According to r²SCAN+U, Mg14MnTiO16 (Pmmm) has an average electron effective mass of 0.37 m_0.
At the r²SCAN level, PrAlH6 (R-3m) shows an average electron effective mass of 0.32 m_0.
According to r²SCAN+D3(BJ), C6H2Cl2N2O (P212121) has an average electron effective mass of 4.50 m_0.
At the r²SCAN+rVV10 level, FrLiZnTe2 (I-4m2) shows an average electron effective mass of 0.20 m_0.